Calculated properties

Au1 C2 V4 Zn1 (P-6m2) by r²SCAN → intraband plasma frequency 2.92 eV, root mean square (RMS) electron velocity on the Fermi surface 2.98 ×10⁵ m/s, ρλ 18.5 ×10⁻¹⁶ Ω m², smallest principal plasma frequency 2.80 eV, maximum Drude plasma frequency 2.98 eV, resistivity–mean free path product along the best axis 16.8 ×10⁻¹⁶ Ω m²
Al9 Co1 Ru1 W1 (R3) by PBEsol+DMFT → largest paramagnetic-state d-shell local moment at long times 0.724 μB, instantaneous d-shell moment (maximum over sites) 1.443 μB, quasiparticle mass enhancement 2.165
(110) Al3 Sc2 W1 surface (Cmcm) by r²SCAN → work function 3.80 eV
La5Cu6 (Cmmm) by r²SCAN → magnetic moment 0.09 μB/atom
Nb5Cu (P4/mmm) by r²SCAN → main component Vzz of the EFG tensor at Cu 0.19 ×10²¹ V/m², ηQ(Cu) 0.00, magnitude of CQ(Cu) 1.01 MHz, position of the highest-frequency peak in the copper NQR spectrum 0.507 MHz
Cl2 O1 Ru1 (Immm) by r²SCAN+rVV10 → NN Ru–O separation 1.83 Å, NN Ru–Cl separation 2.39 Å
Cu1 S2 Y1 (P2_12_12_1) by r²SCAN → band-gap shift per unit pressure -5.5 meV/GPa, calculated band gap volume deformation potential 0.44 eV, calculated derivative of the smallest direct gap with respect to ln V 0.44 eV, bulk modulus −V(∂P/∂V) 79.4 GPa
Al2 Ru1 Sc3 (P4/mmm) by r²SCAN+SOC → DOS near EF (about ±0.4 eV) 0.358 states/eV per atom
F6 Fe1 Yb1 (R-3) by r²SCAN+U → ytterbium site moment -0.95 μB, iron site moment 4.12 μB, fluorine site moment 0.08 μB
Cu1 F6 In1 Li1 (P4_2nm) by r²SCAN+U → heat of formation -2.58 eV per atom
C4H16B5NO11 (P1), (001) biaxial strain, ε = +0.75% by r²SCAN+rVV10 → calculated Eg (direct) 5.999 eV
Ca2 Ge1 N4 Si1 (I-4), electron transport by r²SCAN + spin-orbit coupling → absolute Seebeck coefficient S(T = 600 K) at doping level N = 1e+18 cm⁻³ -613 μV/K, absolute Seebeck coefficient S(T = 600 K) at doping level N = 1e+19 cm⁻³ -421 μV/K, absolute Seebeck coefficient S(T = 600 K) at doping level N = 1e+20 cm⁻³ -266 μV/K, absolute Seebeck coefficient S(T = 600 K) at doping level N = 1e+21 cm⁻³ -166 μV/K
(121) B2 La3 N4 surface (Immm) by r²SCAN → γ_surf 1.10 J m-2
Mg1 Zr2 (I4/mmm) by r²SCAN → L* (CIELAB colour) 80, CIELAB a* (+ red, − green) 1, b* coordinate in CIELAB colour space -1, CIELAB chroma 2
B1 Mg1 Ni3 (Pm-3m) by r²SCAN → average Bader volume of Mg 5.5 Å3, average Bader volume of Ni 14.3 Å3, average Bader volume of B 7.5 Å3
F6 Ni1 Y1 (P-1) by r²SCAN+U → main component Vzz of the EFG tensor at Y 6.75 ×10²¹ V/m², ηQ(Y) 0.55, main component Vzz of the EFG tensor at Ni 16.0 ×10²¹ V/m², ηQ(Ni) 0.33, magnitude of CQ(Ni) 62.7 MHz, position of the highest-frequency peak in the nickel NQR spectrum 31.9 MHz